Crystal & Space group & Functional & Mean distance from Sn to its 4 nearest neighbours [Å] \\
\hline
orthorhombic PbSnZn$_{4}$Te$_{8}$ & Amm2, #38 & r2SCAN & 2.791 \\